formula & space group & functional & result \\
\hline
La2Ni2O5 & Pbam & GGA-PBEsol & volume of the unit cell (18 atoms) 208.8 Å³ \\
γ-TeO2 & - & r2SCAN meta-GGA & volume of the conventional unit cell (12 atoms) 190.3 Å³ \\
cubic LiYAuGa & F-43m & r2SCAN meta-GGA & unit cell volume (Z = 4) 291.5 Å³; volume per atom 18.22 Å³ \\
orthorhombic TiCoSi & Pnma & DFT-LDA & volume of the unit cell (Z = 4) 147.7 Å³ \\
D022 VNi3 & I4/mmm & PET-OMat (a learned potential that was trained on PBE), at its own relaxed structure and not DFT's & unit-cell volume 89.36 Å³; number of formula units Z 2 \\
SrPtSb2 & Cmcm & PET-OMat-S (machine-learned potential) & cell volume 443.0 Å³; number of formula units Z 4 \\
tetragonal Sr2ZrHfO6 & P4mm & MACE-MPA-0 (machine-learned potential) & unit cell volume 145.7 Å³; number of formula units Z 1 \\
chalcopyrite CuAlSe2 & - & GGA-PBEsol & unit cell volume 341.4 Å³; number of atoms in the cell 16 \\
trigonal KRuTeO6 & P312 & r2SCAN meta-GGA & unit cell volume (9 atoms) 139.6 Å³ \\
hcp Cd & - & GGA-PBEsol & unit cell volume 41.78 Å³; number of atoms in the cell 2 \\
triclinic C3H6N8 & P-1 & rVV10 & unit cell volume 287.6 Å³; number of atoms in the cell 34 \\
orthorhombic Zn6S5Se & Pmm2 & GGA-PBEsol & unit cell volume 236.5 Å³; number of atoms in the cell 12 \\
Be2PbGeSb4 & I-4 & r2SCAN meta-GGA & unit cell volume 437.3 Å³; number of atoms in the cell 16; volume per atom 27.33 Å³ \\
Cs2AgCuTe2 & P-6m2 & r2SCAN50 & cell volume V (6 atoms) 213.8 Å³; volume per atom 35.63 Å³ \\
tetragonal Zr2Nb2Pt & I4/mmm & r2SCAN+rVV10 & unit cell volume (Z = 2) 188.4 Å³ \\
rhombohedral BiTe3 & R3m & PBE+D4 & unit-cell volume (hexagonal axes, Z = 3) 388.1 Å³; volume per atom 32.34 Å³ \\